Calculated properties

| crystal | theory | remark | reciprocal of the relaxed-ion interface capacitance per unit area [m²/F] | interface contribution to EOT (relaxed ions) [Å] |
|---|---|---|---|---|
| polar orthorhombic ZrO2(100)/cubic TaC(100) interface | r2SCAN+rVV10 | an idealized interface; this method failed its lab check | 0.1 | 0.0 |